Calculated properties

Calculations on spinel CuRh$_{2}$Se$_{4}$ with PET-OMAD-S (machine-learned potential) yield a unit cell volume (56 atoms) of 1066 Å³.

Calculations on C$_{6}$PbSi$_{5}$ (Cm) with PET-MAD-S 1.6 (machine-learned potential) yield a volume of the unit cell (24 atoms) of 276.7 Å³ and a volume per atom of 11.53 Å³.